First-principles data

At the HSE06 with spin–orbit coupling level, the In0.375Al0.625N–GaN heterointerface, pseudomorphic on ZnO(0001) shows a computed first layer's gap of 2.837 eV and a computed second layer's gap of 3.036 eV.